Computed values

Task: estimate the r2SCAN result for the zirconium phosphide ZrP in P63/mmc, no. 194.
Answer: calculated density 5.29 g/cm³, cohesion energy 5.99 eV per atom and Fermi-level density of states 0.516 per eV per atom
Experiment gives ZrP (α, Fm-3m) a density of 5.43 g/cm³ (X-ray).

Q: What does r2SCAN give for NdCu2Sn2 intermetallic in P4/nmm, no. 129?
A: The calculated density is 8.10 g/cm³, the decomposition energy ΔEd (compound minus competing phases) is -17 meV/atom and the Fermi-level density of states is 0.35 per eV per atom.